DFT results

CuSb2 (space group Pnnm, No. 58)
functional: DFT (r2SCAN)
unit cell volume: 138.6 Å³
number of atoms in the cell: 6

cadmium gallate (CdGa2O4) (space group I-4, No. 82)
functional: DFT (PBEsol)
unit cell volume (Z = 2): 200.0 Å³
volume per atom: 14.29 Å³

Bi2Sb2P3I3 (space group Cm, No. 8)
functional: PET-OMAD-S (machine-learned potential)
unit cell volume (20 atoms): 607.7 Å³
volume per atom: 30.39 Å³

palladium (Pd)
functional: SCAN
unit cell volume (4 atoms): 59.09 Å³

scandium aluminate (ScAlO3) (space group R32, No. 155)
functional: MACE-MPA-0 (machine-learned potential)
unit cell volume (hexagonal axes, Z = 6): 309.8 Å³

Na4LiV2MnH12 (space group P4/mmm, No. 123)
functional: r²SCAN+rVV10
unit cell volume: 203.0 Å³
number of formula units Z: 1
volume per atom: 10.15 Å³

B20 RuGe (space group P213)
functional: DFT (r2SCAN)
unit cell volume: 114.3 Å³
number of atoms in the cell: 8
volume per atom: 14.29 Å³

Nb2Mn2FeAl (space group Cmcm)
functional: DFT (r2SCAN)
unit cell volume (24 atoms): 339.4 Å³
volume per atom: 14.14 Å³